{"formula": "Ca4PBr5", "sg": "P21/m", "case": "Na on Ca's site", "xc": "the study of a defect (r2SCAN+rVV10, against HSE06's band edges)", "formation energy of the defect with the Fermi level at mid-gap, under growth conditions that favour it [eV]": -0.61}
{"formula": "Al7BN8", "sg": "Cm, #8", "case": "Fe(i)", "xc": "the study of a defect (r2SCAN, against HSE06's band edges)", "formation energy of the defect with the Fermi level at mid-gap, under growth conditions that favour it [eV]": 3.26, "interstitial E_f at E_F = E_g/2 (elemental chemical potential) [eV]": 3.26}
{"formula": "CdGaSbTe", "sg": "R3m, #160", "case": "Al(Ga)", "xc": "the study of a defect (r2SCAN+rVV10, against HSE06's band edges)", "formation energy of the defect with the Fermi level at mid-gap, under growth conditions that favour it [eV]": -0.08}
{"formula": "Mg2Ge2As3P", "sg": "C2", "case": "interstitial Al", "xc": "the study of a defect (r2SCAN, against HSE06's band edges)", "formation energy of the defect with the Fermi level at mid-gap, under growth conditions that favour it [eV]": 3.53, "interstitial E_f at E_F = E_g/2 (elemental chemical potential) [eV]": 2.23}